Calculated properties

In the lab, HfO2 (P21/c) shows a standard entropy of 59.4 J/(mol K) (monoclinic, 298 K). When monoclinic HfO2 in P21/c is calculated with r²SCAN, harmonic, the band-edge frequency ratio f_upper/f_lower of the first phononic bandgap calculated with r2SCAN (1 if no gap exists) is 1, the DFT-r2SCAN zero point energy is 68.5 meV per atom, the harmonic vibrational entropy at 298 K from r2SCAN is 56.1 J/(mol K) and the harmonic vibrational heat capacity per unit volume at 298 K calculated with r2SCAN is 2.705 MJ/(m³·K). When RbV₄O₁₀ in C2/m, No. 12 is calculated with r²SCAN, harmonic, the band-edge frequency ratio f_upper/f_lower of the first phononic bandgap calculated with r2SCAN (1 if no gap exists) is 1.09, the DFT-r2SCAN zero point energy is 70.0 meV per atom and the harmonic vibrational entropy at 298 K from r2SCAN is 308 J/(mol K). As measured, MgGeO3 (phase not stated) has a standard entropy of 70.5 J/(mol K) (298 K). When ilmenite-type MgGeO₃ in R3̄, No. 148 is calculated with r²SCAN, harmonic, the band-edge frequency ratio f_upper/f_lower of the first phononic bandgap calculated with r2SCAN (1 if no gap exists) is 1, the DFT-r2SCAN zero point energy is 79.5 meV per atom and the harmonic vibrational entropy at 298 K from r2SCAN is 69.0 J/(mol K). We ran r²SCAN, harmonic on LiTa3B8 in P6/mmm (element: Li) and found that its band-edge frequency ratio f_upper/f_lower of the first phononic bandgap calculated with r2SCAN (1 if no gap exists) is 1.31, its DFT-r2SCAN zero point energy is 90.2 meV per atom, its harmonic vibrational entropy at 298 K from r2SCAN is 166 J/(mol K), its r2SCAN Li-projected mean phonon frequency ⟨ω⟩ is 297 cm⁻¹, its lithium mean force constant ⟨F⟩ calculated with r2SCAN is 37 N/m and its square root of the one-axis MSD of lithium atoms at 0 K calculated with the r²SCAN functional is 0.0911 angstrom.